When C6H18MnN4Se3Sn (space group P-1) is calculated with r²SCAN+rVV10, the unit cell volume is 693.0 Å³, the number of formula units Z is 2 and the volume per atom is 10.50 Å³.
When LaMn2Ge2 (space group No. 139) is calculated with DFT-r2SCAN, the unit cell volume is 197.5 Å³, the number of formula units Z is 2 and the volume per atom is 19.75 Å³.
We ran RPBE on orthorhombic chromium arsenide and found that its conventional cell volume is 131.2 Å³ and its number of formula units Z is 4.
We ran PET-OMat-S (machine-learned potential) on CaLa2PtAl3Ge2 (space group Amm2) and found that its cell volume is 398.6 Å³, its number of formula units Z is 2 and its volume per atom is 22.14 Å³.
When HgCdTeSe (space group No. 24) is calculated with r²SCAN+rVV10, the cell volume V is 504.8 Å³, the number of formula units Z is 4 and the volume per atom is 31.55 Å³.
We ran r²SCAN+rVV10 on Lu2O2ICl (space group No. 99) and found that its cell volume V is 118.7 Å³ and its number of formula units Z is 1.
We ran DFT-r2SCAN on Mg3Ru2In5 (space group No. 123) and found that its unit cell volume is 216.3 Å³ and its number of formula units Z is 1.
When Ra2HfO4 (space group I4/mmm) is calculated with DFT-HSE06, the unit cell volume (Z = 2) is 246.0 Å³ and the volume per atom is 17.57 Å³.
We ran PBE+D3(BJ) on BiSbSe2Te (space group No. 12) and found that its cell volume is 579.1 Å³ and its number of atoms in the cell is 20.
We ran DFT-r2SCAN on ZrCu2Si2 (space group No. 139) and found that its unit cell volume is 142.5 Å³, its number of formula units Z is 2 and its volume per atom is 14.25 Å³.
When PdTe3 (space group R-3m) is calculated with DFT-r2SCAN, the unit-cell volume (hexagonal axes) is 632.2 Å³ and the number of formula units Z is 6.
When Ga3AlN4 (space group P3m1) is calculated with GFN1-xTB (tight binding), the cell volume (16 atoms) is 205.2 Å³ and the volume per atom is 12.83 Å³.
We ran GFN1-xTB (tight binding) on δ′-dititanium nitride and found that its cell volume is 146.8 Å³ and its number of formula units Z is 4.
We ran PET-OMat-S (machine-learned potential) on Al2PAs (space group No. 8) and found that its unit cell volume is 354.4 Å³ and its number of formula units Z is 4.
When Nb8Fe (space group No. 69) is calculated with DFT-r2SCAN, the conventional cell volume is 615.3 Å³ and the number of atoms in the cell is 36.
When Ta5Co (space group No. 12) is calculated with DFT-r2SCAN, the volume of the unit cell (Z = 2) is 202.4 Å³.
We ran DFT-r2SCAN on iron(III) fluoride (FeF3) (space group No. 63) and found that its volume of the unit cell is 216.5 Å³ and its number of formula units Z is 4.
We ran SOGGA11 on MoWSb3 (space group No. 8) and found that its unit cell volume (Z = 4) is 429.0 Å³.
We ran DFT-r2SCAN on FeCoPt2 (space group No. 65) and found that its volume of the conventional unit cell (32 atoms) is 436.8 Å³ and its volume per atom is 13.65 Å³.
We ran BEEF-vdW on BaAgCuSeS (space group No. 12) and found that its unit cell volume (Z = 4) is 487.7 Å³ and its volume per atom is 24.39 Å³.
When Mo3B2 (space group Cmmm) is calculated with DFT-PBEsol, the unit cell volume (10 atoms) is 112.3 Å³ and the volume per atom is 11.23 Å³.
When TiCrN2 (space group No. 166) is calculated with DFT-PBEsol, the volume of the unit cell (hexagonal axes, 12 atoms) is 106.3 Å³ and the volume per atom is 8.854 Å³.
When La2Pd2AlInGa4 (space group No. 25) is calculated with DFT-HSE06, the volume of the conventional unit cell is 208.8 Å³ and the number of formula units Z is 1.
When Heusler MnCo2Ge is calculated with DFT-PBEsol, the unit-cell volume (16 atoms) is 180.6 Å³.
We ran MACE-MPA-0 (machine-learned potential) on ScTaN2 (space group No. 194) and found that its unit cell volume is 86.70 Å³ and its number of formula units Z is 2.
When ThRuSb (space group No. 189) is calculated with DFT-r2SCAN, the cell volume V (Z = 3) is 201.8 Å³.
We ran DFT-PBEsol on ScPb3Se4 (space group No. 221) and found that its cell volume (Z = 1) is 212.6 Å³.
We ran r²SCAN-L on Zn4Pt2GaSi (space group No. 187) and found that its unit cell volume is 124.4 Å³, its number of formula units Z is 1 and its volume per atom is 15.55 Å³.
When LaPdCdCu (space group F-43m) is calculated with DFT-PBEsol, the unit cell volume (16 atoms) is 322.0 Å³.
We ran DFT-r2SCAN on UPu5P6 (space group C2/m) and found that its volume of the unit cell (24 atoms) is 565.9 Å³ and its volume per atom is 23.58 Å³.
We ran DFT-r2SCAN on Cu3Be2H (space group No. 139) and found that its unit cell volume is 106.2 Å³, its number of formula units Z is 2 and its volume per atom is 8.850 Å³.
When Mg6S5 (space group No. 12) is calculated with N12, the unit cell volume (Z = 2) is 390.5 Å³.